Calculated properties

When NaLiCa<sub>4</sub>Sb<sub>2</sub>O<sub>2</sub> in P4/mmm is calculated with HSE06 with spin-orbit coupling where it matters, averaged at 300 K, over all directions, the mean hole mass in HSE06 is 0.20 mₑ.

We ran HSE06 with spin-orbit coupling where it matters, averaged at 300 K, over all directions on Sr<sub>2</sub>CdSbP in Cmc2<sub>1</sub> and found that its mean hole mass in HSE06 is 0.49 mₑ.

When pre-perovskite PTO (carriers: holes) is calculated with HSE06 with spin-orbit coupling where it matters, averaged at 300 K, over all directions, the mean hole mass in HSE06 is 1.08 mₑ.